Computed values

With r²SCAN+rVV10, we obtain for RbTbCdBr6 in P-31c an n-type DOS effective mass of 1.1 m_e, an effective conduction band density of states (300 K) of 2.8e+19 per cm³, a spacing of the two lowest CBs of 0.00 eV, an effective mass of holes of 6.7 m_e, a density-of-states mass m_d* for holes of 9.0 m_e and a 300 K effective density of valence-band states N_V of 6.8e+20 per cm³.
Calculations on Rb6CuSi2O8 in P-1 with DFT (r2SCAN) yield an n-type DOS effective mass of 21 m_e, an effective conduction band density of states (300 K) of 2.3e+21 per cm³, an E(next same-spin CB) − E(lowest CB) of 1.15 eV, a density-of-states mass m_d* for holes of 22 m_e, a 300 K effective density of valence-band states N_V of 2.5e+21 per cm³ and an energy separation to the next valence band of the same spin of 0.75 eV.
Calculations on CaCoOsO6 in P312 with r²SCAN+U yield an n-type DOS effective mass of 11 m_e, an effective conduction band density of states (300 K) of 9.1e+20 per cm³, an E(next same-spin CB) − E(lowest CB) of 0.05 eV, an effective mass of holes of 9.8 m_e, a density-of-states mass m_d* for holes of 8.8 m_e and a 300 K effective density of valence-band states N_V of 6.6e+20 per cm³.
With r²SCAN+rVV10, we obtain for LiMgScBr6 in P-31c an n-type DOS effective mass of 13 m_e, an effective conduction band density of states (300 K) of 1.1e+21 per cm³, a spacing of the two lowest CBs of 0.00 eV, an effective mass of holes of 1.4 m_e, a density-of-states mass m_d* for holes of 2.5 m_e and a 300 K effective density of valence-band states N_V of 9.9e+19 per cm³.
Calculations on CoAuO2 in R-3m with r²SCAN+U yield an n-type DOS effective mass of 2.7 m_e, an effective conduction band density of states (300 K) of 1.1e+20 per cm³, a spacing of the two lowest CBs of 1.46 eV, an effective mass of holes of 0.58 m_e, a density-of-states mass m_d* for holes of 2.4 m_e and a 300 K effective density of valence-band states N_V of 9.5e+19 per cm³.
Calculations on CsH2ClF8 in P-1 with DFT (r2SCAN) yield an n-type DOS effective mass of 10 m_e, an effective conduction band density of states (300 K) of 7.9e+20 per cm³, a spacing of the two lowest CBs of 0.68 eV, an effective mass of holes of 22 m_e, a density-of-states mass m_d* for holes of 20 m_e and a 300 K effective density of valence-band states N_V of 2.3e+21 per cm³.
With r²SCAN+U, we obtain for 1:2 ordered perovskite Ba3CoTa2O9 an n-type DOS effective mass of 1.0 m_e, an effective conduction band density of states (300 K) of 2.6e+19 per cm³, an E(next same-spin CB) − E(lowest CB) of 0.64 eV, an effective mass of holes of 6.3 m_e, a density-of-states mass m_d* for holes of 6.4 m_e and a 300 K effective density of valence-band states N_V of 4e+20 per cm³.
With r²SCAN+U, we obtain for FeSc2NpO8 in Cmmm an n-type DOS effective mass of 23 m_e, an effective conduction band density of states (300 K) of 2.7e+21 per cm³, an E(next same-spin CB) − E(lowest CB) of 0.02 eV, an effective mass of holes of 3.2 m_e, a density-of-states mass m_d* for holes of 3.8 m_e and a 300 K effective density of valence-band states N_V of 1.8e+20 per cm³.
Calculations on Li2CrHf2S6 in C2/m with DFT (r2SCAN) yield an n-type DOS effective mass of 1.3 m_e, an effective conduction band density of states (300 K) of 3.6e+19 per cm³, an E(next same-spin CB) − E(lowest CB) of 0.17 eV, an effective mass of holes of 2.4 m_e, a density-of-states mass m_d* for holes of 2.4 m_e and a 300 K effective density of valence-band states N_V of 9.4e+19 per cm³.
Calculations on KSrUCl6 in P-31c with r²SCAN+U yield an n-type DOS effective mass of 9.1 m_e, an effective conduction band density of states (300 K) of 6.9e+20 per cm³, an E(next same-spin CB) − E(lowest CB) of 0.00 eV, an energy separation to the opposite-spin conduction band minimum of 0.39 eV, a density-of-states mass m_d* for holes of 39 m_e and a 300 K effective density of valence-band states N_V of 6.2e+21 per cm³.
With DFT (r2SCAN), we obtain for Ag2MgNpS4 in P2/m an n-type DOS effective mass of 6.4 m_e, an effective conduction band density of states (300 K) of 4.1e+20 per cm³, an E(next same-spin CB) − E(lowest CB) of 0.04 eV, an effective mass of holes of 0.96 m_e, a density-of-states mass m_d* for holes of 1.2 m_e and a 300 K effective density of valence-band states N_V of 3.2e+19 per cm³.
Calculations on C14H16O4Se in C2/c with r²SCAN+rVV10 yield an n-type DOS effective mass of 6.6 m_e, an effective conduction band density of states (300 K) of 4.2e+20 per cm³, a spacing of the two lowest CBs of 0.01 eV, an effective mass of holes of 11 m_e, a density-of-states mass m_d* for holes of 12 m_e and a 300 K effective density of valence-band states N_V of 1e+21 per cm³.
With DFT (r2SCAN), we obtain for TlVO(SO4)2 in P212121 an n-type DOS effective mass of 7.1 m_e, an effective conduction band density of states (300 K) of 4.7e+20 per cm³, a spacing of the two lowest CBs of 0.00 eV, an effective mass of holes of 4.3 m_e, a density-of-states mass m_d* for holes of 8.3 m_e and a 300 K effective density of valence-band states N_V of 6e+20 per cm³.
Calculations on BaSb2S4 in Cc with r²SCAN+rVV10 yield an n-type DOS effective mass of 2.0 m_e, an effective conduction band density of states (300 K) of 7.3e+19 per cm³, a spacing of the two lowest CBs of 0.20 eV, an effective mass of holes of 1.6 m_e, a density-of-states mass m_d* for holes of 3.0 m_e and a 300 K effective density of valence-band states N_V of 1.3e+20 per cm³.
With DFT (r2SCAN), we obtain for Na3SmY2S6 in C2/m an n-type DOS effective mass of 1.4 m_e, an effective conduction band density of states (300 K) of 4.2e+19 per cm³, a spacing of the two lowest CBs of 0.39 eV, an effective mass of holes of 1.2 m_e, a density-of-states mass m_d* for holes of 2.5 m_e and a 300 K effective density of valence-band states N_V of 1e+20 per cm³.
With DFT (r2SCAN), we obtain for Ca2ScRuO6 in P21/c an n-type DOS effective mass of 2.3 m_e, an effective conduction band density of states (300 K) of 8.5e+19 per cm³, an E(next same-spin CB) − E(lowest CB) of 0.32 eV, an effective mass of holes of 3.3 m_e, a density-of-states mass m_d* for holes of 3.3 m_e and a 300 K effective density of valence-band states N_V of 1.5e+20 per cm³.